Computed values

formula & symmetry & case & functional & remark & result \\
\hline
Br$_{9}$Cs$_{3}$Mo$_{2}$ & P6$_{3}$/mmc & - & r2SCAN+U+rVV10 & - & elastic stiffness C11 30.7 GPa; elastic stiffness C12 10.6 GPa; elastic stiffness C13 7.0 GPa; elastic stiffness C33 28.0 GPa; elastic stiffness C44 6.0 GPa \\
vanadium(III) chloride & P$\bar{1}$ & at 600 K & r2SCAN+U+rVV10 & - & phonon thermal conductivity along the a axis 2.9 W m⁻¹ K⁻¹; κ$_{lat}$ (b axis) 2.7 W m⁻¹ K⁻¹; LTC along the c-axis 1.1 W m⁻¹ K⁻¹ \\
Ag$_{5}$Sn$_{3}$Sr$_{2}$ & Ibam & - & DFT-r2SCAN & - & plasma energy ħω_p 2.98 eV; square root of the mean-square Fermi velocity 4.91 ×10⁵ m/s; resistivity–mean free path product (ρλ) 29.2 ×10⁻¹⁶ Ω m²; lowest plasma frequency ω$_{p}$ 2.62 eV; maximum plasma energy ħω_p 3.44 eV; ρλ along the most favorable axis 22.4 ×10⁻¹⁶ Ω m² \\
CsMgNpTe$_{3}$ & Cmcm & - & DFT-HSE06 & - & calculated E$_{g}$^dir 1.88 eV \\
AuInSe$_{2}$ & I$\bar{4}$2m & - & r2SCAN+rVV10 & - & calculated VBM–CBM gap 1.80 eV \\
B$_{3}$CaHO$_{6}$ & Pna2$_{1}$ & - & DFT-r2SCAN & - & elastic stiffness C44 57.4 GPa; elastic stiffness C55 47.1 GPa; elastic stiffness C66 57.0 GPa \\
LaMgSi$_{2}$ & I4$_{1}$/amd & - & DFT-r2SCAN & - & vib. free energy (50 K) 39 meV/atom; vib. free energy (100 K) 37 meV/atom; vib. free energy (200 K) 22 meV/atom; vib. free energy (298 K) -3 meV/atom; vib. free energy (600 K) -120 meV/atom; vib. free energy (1000 K) -334 meV/atom \\
Cu2HgSnS4 & I-42m & Hg on Cu's site, in the growth that favours it most & r2SCAN with HSE06 band edges & further charges may be stable & formation energy in the +1 charge state with the Fermi level at the valence band maximum -0.18 eV; formation energy in the 0 charge state with the Fermi level at the valence band maximum 0.50 eV \\
Ca$_{2}$Ge$_{4}$IrPt$_{3}$ & P$\bar{4}$m2 & - & DFT-r2SCAN & - & plasma energy ħω_p 4.40 eV; square root of the mean-square Fermi velocity 6.55 ×10⁵ m/s; resistivity–mean free path product (ρλ) 17.0 ×10⁻¹⁶ Ω m²; lowest plasma frequency ω$_{p}$ 2.32 eV; maximum plasma energy ħω_p 5.14 eV; ρλ along the most favorable axis 12.4 ×10⁻¹⁶ Ω m² \\
F$_{4}$LiPd & P2$_{1}$/c & - & DFT-r2SCAN & - & Néel transition temperature 40 K; mean-field ordering temperature 85 K; Curie–Weiss θ -74 K; magnon band width 46 meV; maximum magnon velocity 21 km s⁻¹ \\
AgGaZn$_{6}$ & Amm2 & - & DFT-r2SCAN & - & mean net atomic charge of Ag from Bader analysis -0.35 e; mean net atomic charge of Zn from Bader analysis 0.07 e; mean net atomic charge of Ga from Bader analysis -0.07 e \\
As$_{4}$Hf$_{3}$Pt$_{3}$ & I$\bar{4}$3d & - & DFT-r2SCAN & - & bulk/shear modulus ratio 3.76; longitudinal sound velocity v$_{L}$ 4.09 km s⁻¹; transverse acoustic velocity 1.81 km s⁻¹; v$_{m}$ 2.05 km s⁻¹; Θ$_{D}$ 231 K; minimum lattice thermal conductivity 0.62 W m⁻¹ K⁻¹ \\
Ca3Au2Bi2 & Cmmm & (010) surface, ending in half a plane of Ca over Bi & r2SCAN+rVV10 & - & Ca surface-atom displacement along the outward normal, referenced to the slab center -0.56 Å \\
C18H48Si4Sn & R3 & - & r2SCAN+rVV10 & - & mean Sn Bader volume 30.4 Å³; mean Si Bader volume 9.2 Å³; mean C Bader volume 12.2 Å³; mean H Bader volume 7.4 Å³ \\
AtCa$_{3}$Cl$_{5}$ & Cmmm & - & r2SCAN+rVV10 & - & E above hull 50 meV/atom; density 3.08 g/cm^3; formation energy with SOC -2.528 eV atom⁻¹ \\
Tl(NH3)2Br & C2/c & - & r2SCAN+rVV10 & - & b-axis hole effective mass 1.9 m₀; m* of holes at 5° from the c-axis 4.7 m₀; hole mass 5° off the bc-plane normal 15 m₀ \\